- 1L-PtSSe/1L-In2Se3-oct: HSE06 with r²SCAN's spin-orbit shift theoretical band gap of In2Se3-oct 1.504 eV, theoretical band gap of PtSSe 2.111 eV
- monoclinic Ba2CrNbS6 (C2/m): r2SCAN meta-GGA mass per unit volume 4.40 g/cm3
- Ca0.1Sr0.9MoO4 (I41/a), random alloy: HSE06 hybrid DFT energy of the lowest conduction band near the k-point (0.35, 0.54, 0) above the valence-band top 5.52 eV
- AsI3 (R-3): B3LYP (remark: it relaxed far from the starting structure) theoretical smallest direct gap 3.68 eV
- Ba3SiO (Imma), (121) surface, ending in 2 Ba over Ba, from the bulk band edges: r²SCAN+rVV10 (remark: The ionisation energy lies outside the usual range, so it may be wrong) CBM depth below vacuum 1.42 eV
- tetragonal BiMg30VO32 (P4/mmm): r²SCAN+U EFG Vzz (Bi) -165 ×10²¹ V/m², Bi-site field-gradient asymmetry parameter 0.00, absolute value of the nuclear quadrupole coupling constant of bismuth 1681 MHz, highest-frequency Bi NQR line 280 MHz, EFG Vzz (V) 1.54 ×10²¹ V/m², V-site field-gradient asymmetry parameter 0.00
- monoclinic UIBr3 (C2/m): r²SCAN+rVV10 theoretical smallest direct gap 0.90 eV, theoretical electronic band gap Eg with SOC included 0.74 eV
- matlockite-type bismuth chloride oxide: HSE06+D3 net magnetic moment μ 0.00 μ_B/atom